First-principles data

* FrGdHgS3 in Cmcm: r²SCAN+rVV10 energy offset ΔE to the next same-spin valence band 0.00 eV